* scandium osmium carbide Sc3OsC4 (C2/m, No. 12): DFT (r2SCAN) distance to the convex hull 0.0 meV atom⁻¹, cohesive energy of the solid 6.89 eV atom⁻¹, DOS(EF) 0.21 per eV per atom, band-structure Sommerfeld coefficient γ_band 3.92 mJ/(mol K²), density ρ 6.71 g/cm^3, E_form (SOC) -0.551 eV atom⁻¹
* CeCuAl3 (I4mm): DFT (r2SCAN) distance to the convex hull 0.0 meV atom⁻¹, cohesive energy of the solid 4.22 eV atom⁻¹, DOS(EF) 0.36 per eV per atom, band-structure Sommerfeld coefficient γ_band 4.30 mJ/(mol K²), density ρ 4.98 g/cm^3
* intermetallic TiVMo2 (P4/mmm, No. 123): DFT (r2SCAN) distance to the convex hull 64 meV atom⁻¹, cohesive energy of the solid 5.22 eV atom⁻¹, DOS(EF) 1.30 per eV per atom, band-structure Sommerfeld coefficient γ_band 12.28 mJ/(mol K²), density ρ 8.05 g/cm^3
* intermetallic La3Cu4Zn2 (C2/m, No. 12): DFT (r2SCAN) distance to the convex hull 16 meV atom⁻¹, cohesive energy of the solid 3.62 eV atom⁻¹, DOS(EF) 0.66 per eV per atom, band-structure Sommerfeld coefficient γ_band 13.95 mJ/(mol K²), density ρ 6.93 g/cm^3
* WPd5Cu4 (P4/mmm): DFT (r2SCAN) distance to the convex hull 32 meV atom⁻¹, cohesive energy of the solid 4.48 eV atom⁻¹, DOS(EF) 0.50 per eV per atom, band-structure Sommerfeld coefficient γ_band 11.8 mJ/(mol K²), density ρ 11.84 g/cm^3, E_form (SOC) -0.076 eV atom⁻¹
* intermetallic LaMgGa (Pnma, No. 62): DFT (r2SCAN) distance to the convex hull 34 meV atom⁻¹, cohesive energy of the solid 3.34 eV atom⁻¹, DOS(EF) 0.33 per eV per atom, band-structure Sommerfeld coefficient γ_band 2.34 mJ/(mol K²), density ρ 5.06 g/cm^3
* intermetallic Sc3Hf4Zr (Pmm2, No. 25): DFT (r2SCAN) distance to the convex hull 55 meV atom⁻¹, cohesive energy of the solid 5.36 eV atom⁻¹, DOS(EF) 0.86 per eV per atom, band-structure Sommerfeld coefficient γ_band 16.16 mJ/(mol K²), density ρ 8.56 g/cm^3, E_form (SOC) 0.042 eV atom⁻¹
* Mg2IrIn3 (P63/mmc): DFT (r2SCAN) distance to the convex hull 172 meV atom⁻¹, cohesive energy of the solid 3.06 eV atom⁻¹, DOS(EF) 0.39 per eV per atom, band-structure Sommerfeld coefficient γ_band 5.52 mJ/(mol K²), density ρ 7.73 g/cm^3, E_form (SOC) -0.105 eV atom⁻¹